ScAl3N4 (space group Pm-3m) | RPBE | cell volume (8 atoms): 76.42 Å³